Computed values

compound; space group; system; theory; frequency ω at which the normalized cumulative κ_L of 100 nm grains reaches 50% [cm⁻¹]; frequency ω at which the normalized cumulative κ_L of 100 nm grains reaches 90% [cm⁻¹]
samarium tribromide; Cmcm; temp. 600 K; r²SCAN+rVV10; 44; 119
BaSi(PO4)2; C2/m; at 600 K; r²SCAN; 202; 552
ordered ZnSn0.5Si0.5N2; Pmn2_1; temp. 600 K; r²SCAN; 89; 155
Ga2Se2SrTe2; Cccm; temp. 300 K; r²SCAN+rVV10; 43; 115
MnSb2O4; P42/mbc; at 600 K; r²SCAN+U; 51; 304
As4Ba2In2Sr; C2/m; temp. 600 K; r²SCAN+rVV10; 41; 97
BaCuO7P2; P-1; temp. 600 K; r²SCAN; 61; 561
SrRuSbO6; P312; at 300 K; r²SCAN; 82; 249